First-principles data

C2H3N3S (P21/c) by r2SCAN+rVV10 -> carbon 2p occupation number per atom 2.4, occupied C 2p band centre relative to the VBM -5.76 eV, hydrogen 1s occupation number per atom 0.6, occupied H 1s band centre relative to the VBM -7.71 eV, nitrogen 2p occupation number per atom 3.7, occupied N 2p band centre relative to the VBM -4.66 eV
NbPdTe2 (P21/c) by r2SCAN+rVV10 -> tellurium 5p occupation number per atom 4.2, normalized first moment of the occupied Te 5p projected density of states about EF -3.38 eV